r2SCAN run on CdSnTeO6 [P321] finished: Cd 4d electron count per atom (filled states) = 9.9, band center ε_4d − E_VBM of occupied Cd states = -5.60 eV, Sn 5s electron count per atom (filled states) = 0.6, band center ε_5s − E_VBM of occupied Sn states = -6.56 eV, Sn 5p electron count per atom (filled states) = 0.9, band center ε_5p − E_VBM of occupied Sn states = -3.97 eV
r2SCAN run on PaTlTeO6 [P-31c] finished: Pa 5f electron count per atom (filled states) = 1.4, band center ε_5f − E_VBM of occupied Pa states = -2.12 eV, Te 5s electron count per atom (filled states) = 0.7, band center ε_5s − E_VBM of occupied Te states = -9.75 eV, Te 5p electron count per atom (filled states) = 1.2, band center ε_5p − E_VBM of occupied Te states = -5.59 eV
r2SCAN run on SnRh3Ba2 [R-3m] finished: Sn 5p electron count per atom (filled states) = 3.1, DOS-weighted average of E − EF over occupied Sn 5p states = -2.83 eV
r2SCAN run on Cu2ScSi3 [C2/m] finished: Sc 3d electron count per atom (filled states) = 2.0, DOS-weighted average of E − EF over occupied Sc 3d states = -2.34 eV, Cu 3d electron count per atom (filled states) = 9.7, DOS-weighted average of E − EF over occupied Cu 3d states = -4.41 eV, Si 3p electron count per atom (filled states) = 3.1, DOS-weighted average of E − EF over occupied Si 3p states = -4.13 eV
r2SCAN run on Nb6SnTe [Pm-3] finished: Nb 4d electron count per atom (filled states) = 4.4, DOS-weighted average of E − EF over occupied Nb 4d states = -1.85 eV, Sn 5s electron count per atom (filled states) = 1.2, DOS-weighted average of E − EF over occupied Sn 5s states = -8.43 eV, Sn 5p electron count per atom (filled states) = 2.8, DOS-weighted average of E − EF over occupied Sn 5p states = -3.20 eV
r2SCAN run on Mn2PdPt [I4/mmm] finished: Mn 3d electron count per atom (filled states) = 5.4, DOS-weighted average of E − EF over occupied Mn 3d states = -3.88 eV, Pd 4d electron count per atom (filled states) = 9.4, DOS-weighted average of E − EF over occupied Pd 4d states = -3.87 eV, Pt 5d electron count per atom (filled states) = 9.2, DOS-weighted average of E − EF over occupied Pt 5d states = -4.01 eV
r2SCAN run on Pd4La2Ge3P [P-4m2] finished: Ge 4s electron count per atom (filled states) = 1.4, DOS-weighted average of E − EF over occupied Ge 4s states = -8.81 eV, Ge 4p electron count per atom (filled states) = 2.8, DOS-weighted average of E − EF over occupied Ge 4p states = -3.06 eV, P 3p electron count per atom (filled states) = 3.5, DOS-weighted average of E − EF over occupied P 3p states = -3.96 eV
r2SCAN run on HoCo3B2 [P6/mmm] finished: Ho 5d electron count per atom (filled states) = 2.3, DOS-weighted average of E − EF over occupied Ho 5d states = -2.91 eV, Co 3d electron count per atom (filled states) = 7.8, DOS-weighted average of E − EF over occupied Co 3d states = -2.16 eV, B 2p electron count per atom (filled states) = 2.6, DOS-weighted average of E − EF over occupied B 2p states = -3.95 eV
r2SCAN+rVV10 run on PbUHfS6 [P-31c] finished: Pb 6s electron count per atom (filled states) = 1.9, band center ε_6s − E_VBM of occupied Pb states = -7.20 eV, Pb 6p electron count per atom (filled states) = 1.4, U 6d electron count per atom (filled states) = 2.9, U 5f electron count per atom (filled states) = 2.7, band center ε_5f − E_VBM of occupied U states = -1.79 eV
r2SCAN run on BiTl2NaF6 [P21/c] finished: Tl 6s electron count per atom (filled states) = 1.9, band center ε_6s − E_VBM of occupied Tl states = -2.30 eV, Tl 6p electron count per atom (filled states) = 0.4, band center ε_6p − E_VBM of occupied Tl states = -2.86 eV, Bi 6s electron count per atom (filled states) = 1.8, band center ε_6s − E_VBM of occupied Bi states = -7.08 eV
r2SCAN+rVV10 run on Cs7Fe4Te8 [Cc] finished: Te 5p electron count per atom (filled states) = 5.0, band center ε_5p − E_VBM of occupied Te states = -1.74 eV
r2SCAN run on In4Pt3PdSr2 [P-4m2] finished: In 5p electron count per atom (filled states) = 2.2, DOS-weighted average of E − EF over occupied In 5p states = -2.91 eV
r2SCAN run on HfMg14Y [Amm2] finished: Y 4d electron count per atom (filled states) = 2.9, DOS-weighted average of E − EF over occupied Y 4d states = -1.35 eV, Hf 5d electron count per atom (filled states) = 3.7, DOS-weighted average of E − EF over occupied Hf 5d states = -1.16 eV
r2SCAN run on BaAu6Si2 [P4/mmm] finished: Ba 5p electron count per atom (filled states) = 6.0, DOS-weighted average of E − EF over occupied Ba 5p states = -13.32 eV, Au 5d electron count per atom (filled states) = 9.7, DOS-weighted average of E − EF over occupied Au 5d states = -4.68 eV, Si 3p electron count per atom (filled states) = 3.2, DOS-weighted average of E − EF over occupied Si 3p states = -3.74 eV
r2SCAN run on AgAsOF4 [P21/c] finished: Ag 4d electron count per atom (filled states) = 10, band center ε_4d − E_VBM of occupied Ag states = -0.71 eV, As 4s electron count per atom (filled states) = 0.6, band center ε_4s − E_VBM of occupied As states = -11.08 eV, As 4p electron count per atom (filled states) = 1.0, band center ε_4p − E_VBM of occupied As states = -7.13 eV
r2SCAN run on FeZr3B7 [Cmcm] finished: Zr 4d electron count per atom (filled states) = 3.0, DOS-weighted average of E − EF over occupied Zr 4d states = -3.44 eV, Fe 3d electron count per atom (filled states) = 6.7, DOS-weighted average of E − EF over occupied Fe 3d states = -2.63 eV, B 2p electron count per atom (filled states) = 2.5, DOS-weighted average of E − EF over occupied B 2p states = -4.89 eV
r2SCAN run on InSc6S4 [Cmcm] finished: S 3p electron count per atom (filled states) = 4.7, DOS-weighted average of E − EF over occupied S 3p states = -5.59 eV
r2SCAN+rVV10 run on Ba3BAsS7 [Pnma] finished: Ba 5p electron count per atom (filled states) = 6.0, band center ε_5p − E_VBM of occupied Ba states = -12.11 eV, B 2p electron count per atom (filled states) = 2.3, As 4s electron count per atom (filled states) = 1.4, band center ε_4s − E_VBM of occupied As states = -13.26 eV, As 4p electron count per atom (filled states) = 2.8
r2SCAN run on RuNdSi3 [I4mm] finished: Nd 5d electron count per atom (filled states) = 2.3, DOS-weighted average of E − EF over occupied Nd 5d states = -2.95 eV, Ru 4d electron count per atom (filled states) = 7.6, DOS-weighted average of E − EF over occupied Ru 4d states = -2.81 eV, Si 3p electron count per atom (filled states) = 2.6, DOS-weighted average of E − EF over occupied Si 3p states = -3.66 eV
r2SCAN run on SnRuMnNb [F-43m] finished: Nb 4d electron count per atom (filled states) = 4.3, DOS-weighted average of E − EF over occupied Nb 4d states = -2.93 eV, Mn 3d electron count per atom (filled states) = 5.8, DOS-weighted average of E − EF over occupied Mn 3d states = -2.75 eV, Ru 4d electron count per atom (filled states) = 7.5, DOS-weighted average of E − EF over occupied Ru 4d states = -2.96 eV
r2SCAN run on Co2TiZr2Sc [Ibam] finished: Co 3d electron count per atom (filled states) = 7.9, DOS-weighted average of E − EF over occupied Co 3d states = -1.80 eV
r2SCAN run on Co2LaGe2 [I4/mmm] finished: La 5d electron count per atom (filled states) = 2.2, DOS-weighted average of E − EF over occupied La 5d states = -2.74 eV, La 4f electron count per atom (filled states) = 0.2, DOS-weighted average of E − EF over occupied La 4f states = -1.84 eV, Co 3d electron count per atom (filled states) = 7.9, DOS-weighted average of E − EF over occupied Co 3d states = -1.95 eV
r2SCAN+rVV10 run on InPd2BaSb [P4/nmm] finished: Ba 5p electron count per atom (filled states) = 6.0, DOS-weighted average of E − EF over occupied Ba 5p states = -13.53 eV, Pd 4d electron count per atom (filled states) = 9.4, DOS-weighted average of E − EF over occupied Pd 4d states = -3.03 eV, In 5s electron count per atom (filled states) = 1.4, DOS-weighted average of E − EF over occupied In 5s states = -5.51 eV
r2SCAN run on Fe3Cr5 [Cmmm] finished: Cr 3d electron count per atom (filled states) = 5.0, DOS-weighted average of E − EF over occupied Cr 3d states = -2.67 eV, Fe 3d electron count per atom (filled states) = 6.7, DOS-weighted average of E − EF over occupied Fe 3d states = -2.93 eV
r2SCAN run on ZnTi3Zr [Cmcm] finished: Zr 4d electron count per atom (filled states) = 3.6, DOS-weighted average of E − EF over occupied Zr 4d states = -1.47 eV, Ti 3d electron count per atom (filled states) = 2.9, DOS-weighted average of E − EF over occupied Ti 3d states = -1.12 eV, Zn 3d electron count per atom (filled states) = 9.9, DOS-weighted average of E − EF over occupied Zn 3d states = -7.20 eV
r2SCAN run on RuCaB4 [Cmmm] finished: Ru 4d electron count per atom (filled states) = 7.0, DOS-weighted average of E − EF over occupied Ru 4d states = -3.18 eV, B 2p electron count per atom (filled states) = 2.6, DOS-weighted average of E − EF over occupied B 2p states = -4.08 eV
r2SCAN run on strontium orthostannate [P42/ncm] finished: Sn 5s electron count per atom (filled states) = 0.6, band center ε_5s − E_VBM of occupied Sn states = -6.18 eV, Sn 5p electron count per atom (filled states) = 0.9, band center ε_5p − E_VBM of occupied Sn states = -3.38 eV, O 2p electron count per atom (filled states) = 5.2, band center ε_2p − E_VBM of occupied O states = -1.38 eV
r2SCAN run on MgFe6Sn6 [P6/mmm] finished: Fe 3d electron count per atom (filled states) = 6.8, DOS-weighted average of E − EF over occupied Fe 3d states = -2.88 eV, Sn 5s electron count per atom (filled states) = 1.5, DOS-weighted average of E − EF over occupied Sn 5s states = -8.01 eV, Sn 5p electron count per atom (filled states) = 3.1, DOS-weighted average of E − EF over occupied Sn 5p states = -3.85 eV
r2SCAN+rVV10 run on C14H20MnN2O10 [P-1] finished: C 2p electron count per atom (filled states) = 2.4, band center ε_2p − E_VBM of occupied C states = -6.50 eV, O 2p electron count per atom (filled states) = 4.9, band center ε_2p − E_VBM of occupied O states = -5.01 eV
r2SCAN run on Al2NiLa8 [C2/m] finished: La 5d electron count per atom (filled states) = 2.3, DOS-weighted average of E − EF over occupied La 5d states = -1.32 eV, La 4f electron count per atom (filled states) = 0.2, DOS-weighted average of E − EF over occupied La 4f states = -0.97 eV, Ni 3d electron count per atom (filled states) = 8.8, DOS-weighted average of E − EF over occupied Ni 3d states = -2.14 eV
r2SCAN+rVV10 run on PrTlTe2 [R-3m] finished: Tl 6s electron count per atom (filled states) = 1.9, band center ε_6s − E_VBM of occupied Tl states = -5.22 eV, Tl 6p electron count per atom (filled states) = 1.0, Pr 5d electron count per atom (filled states) = 1.9, Te 5s electron count per atom (filled states) = 1.7, band center ε_5s − E_VBM of occupied Te states = -10.97 eV
r2SCAN run on GaPdBaGe2 [I-4m2] finished: Ba 5p electron count per atom (filled states) = 5.9, DOS-weighted average of E − EF over occupied Ba 5p states = -13.44 eV, Pd 4d electron count per atom (filled states) = 9.4, DOS-weighted average of E − EF over occupied Pd 4d states = -3.05 eV, Ga 4s electron count per atom (filled states) = 1.2, DOS-weighted average of E − EF over occupied Ga 4s states = -6.68 eV